DFT results

* CaCu5 (space group P6/mmm), in the YCu5 lattice: PBEsol average nearest-neighbour interatomic distance 2.537 angstrom, average of the 18 shortest interatomic distances from the Ca site 3.085 angstrom
* Cd2AsI, two-dimensional crystal, two monolayers in the same orientation, iodine above arsenic: PBE+D3(BJ) adhesion energy between the two layers 0.196 J/m^2
* NaPtAs (space group P2_1/c), spin-unpolarized: r2SCAN crystal density 7.80 g cm⁻³, cohesive energy of the solid 3.80 eV per atom, DOS(EF) 0.11 per eV per atom
* AlPO4 (space group C2): PBE crystal density 1.90 g cm⁻³, energy above the lowest-energy combination of other phases 15 meV atom⁻¹, cohesive energy of the solid 5.85 eV per atom; vs experiment: AlPO4 (berlinite (trigonal), P3121): density 2.62 g/cm³ (from lattice parameters)
* silver-doped ZnTe with a dopant concentration of 10^20.7 cm⁻³, annealed at 500 °C after growth at 1000 °C, an anion share of 1 and a hydrogen partial pressure of 10^−1 bar: VASP (PBEsol) log₁₀ of the hole density in cm⁻³ 20.54, acceptor depth 0.0579 eV, log10 of the compensating charge density in cm⁻³ 18.75, chemical potential excess over saturation 0.0136 eV
* TiWN (space group P3m1): PET-MAD-S 1.6 (machine-learned potential) (remark: without LO-TO splitting) ω_max(Γ) 565 cm⁻¹
* NaMnCdGe2 (space group P2_1/m): r2SCAN crystal density 5.26 g cm⁻³, energy above the lowest-energy combination of other phases 71 meV atom⁻¹, cohesive energy of the solid 2.71 eV per atom, DOS(EF) 0.25 per eV per atom
* SnS with 30% SnSe, doped with 10^19.6 cm⁻³ Na, grown at 700 °C with anion share 1: VASP (PBEsol) log₁₀ of the hole density in cm⁻³ 20.28, common logarithm of the solubility per cubic centimeter 20.78, chemical potential excess over saturation -0.409 eV